Calculated properties

r2SCAN run on Mg13In3 (Amm2) finished: distance to the convex hull = 37 meV per atom, cohesive energy (E_coh) = 1.89 eV atom⁻¹, density of states at the Fermi level = 0.34 per eV per atom, band-structure Sommerfeld coefficient γ_band = 13.0 mJ/(mol K²), mass density = 3.02 g/cm3
r2SCAN run on Ca4Au5Ge3 (Cm) finished: distance to the convex hull = 2 meV per atom, cohesive energy (E_coh) = 3.87 eV atom⁻¹, density of states at the Fermi level = 0.35 per eV per atom, band-structure Sommerfeld coefficient γ_band = 9.8 mJ/(mol K²), mass density = 8.83 g/cm3, formation energy per atom including spin-orbit coupling = -0.792 eV atom⁻¹
r2SCAN+rVV10 run on BaZrPd2Sb2 (P-3m1) finished: distance to the convex hull = 0.0 meV per atom, cohesive energy (E_coh) = 4.76 eV atom⁻¹, density of states at the Fermi level = 0.43 per eV per atom, band-structure Sommerfeld coefficient γ_band = 6.06 mJ/(mol K²), mass density = 7.72 g/cm3, formation energy per atom including spin-orbit coupling = -0.975 eV atom⁻¹
r2SCAN run on SrPdAg2In (Imm2) finished: distance to the convex hull = 90 meV per atom, cohesive energy (E_coh) = 3.17 eV atom⁻¹, density of states at the Fermi level = 0.44 per eV per atom, band-structure Sommerfeld coefficient γ_band = 5.15 mJ/(mol K²), mass density = 7.53 g/cm3